First-principles data

crystal & space group & theory & electrons outside the atoms per formula unit \\
\hline
Sr$_6$Au$_2$In & Immm, orthorhombic & r²SCAN & 0.60 \\
La3Co & P63/mcm & r²SCAN & 0.15 \\